Simulation summary

BeB2 (space group P6_3mc, no. 186) | r²SCAN | net magnetization: 0.0 μ_B/atom
HfTiNi4Al2 (space group P4/mmm, no. 123) | r²SCAN | electronic density of states at the Fermi level N(EF): 0.69 per eV per atom
LaPd3Ge (space group Cmcm) | r²SCAN | interband contribution to ε2 at 3 eV: 12 | interband contribution to ε2 at 5 eV: 6.7
Cu2PtBr5 (space group P1, no. 1) | r²SCAN+rVV10 | energy separation to the next valence band of the same spin: 0.07 eV
Hf3O4(CO4) (space group I-42m, no. 121), (103) slab | r²SCAN | γ_surf: 1.0 J m⁻²
Fe5Hg (space group Cmmm, no. 65) | GGA-PBEsol | incompressibility: 172 GPa
(10-10) BaSr3Ti4O12 surface (space group R3m, no. 160) | r²SCAN+rVV10 (remark: from the mean of two faces 0.4 eV apart) | surface semilocal IP: 6.46 eV | surface χ (semilocal DFT): 4.04 eV
PbY2O5 (space group Pbam, no. 55) | HSE | theoretical electronic band gap: 2.4 eV